DFT results

Calculations on orthorhombic CuNb2O6 with r²SCAN+U yield a largest atomic moment of 0.74 μB, a magnetisation of 0.00 T and a lead of parallel spins over the best other order of -3 meV per magnetic atom.
With r²SCAN+U, we obtain for hexagonal MnFe3In3GaO12 (P63/mmc) (remark: the magnetic order is undecided) a largest atomic moment of 3.82 μB and a magnetisation of 0.00 T.
Calculations on hexagonal Hf5Ga3 (P63/mcm) with r²SCAN yield a largest atomic moment of 0.16 μB, a magnetisation of 0.06 T, a size of the spin polarisation at Fermi level of 0.00 % and a lead of parallel spins over the best other order of 5 meV per magnetic atom.
Calculations on Ti2Si2O7 (C2/m) with r²SCAN yield a largest atomic moment of 0.69 μB, a magnetisation of 0.00 T and a lead of parallel spins over the best other order of -2 meV per magnetic atom.